When Mg$_{4}$ZnO$_{5}$ in C2/m is calculated with G0W0 from r2SCAN, the least direct gap by G0W0 from r2SCAN is 7.01 eV and the excess of the least direct gap over the band gap by G0W0 from r2SCAN is 0.53 eV.